Calculated properties

crystal  space group  case  method  result  observed
cubic RbCuSi₂  Fd3̄m  (1 1 1) surface plane  r2SCAN  surface energy σ 0.63 J/m2  -
orthorhombic lanthanum tungsten nitride  Ama2  -  r2SCAN  C11 276 GPa; C12 91.7 GPa; C13 74.4 GPa; C22 147 GPa; C23 9.6 GPa; C33 158 GPa  -
orthorhombic perovskite MgTiO3  Pnma  -  r2SCAN  computed Eg 2.87 eV  MgTiO3 (geikielite, R-3): band gap 3.7 eV
Pa2Np2S7  Cm  -  r2SCAN  formation energy -2.03 eV/atom  -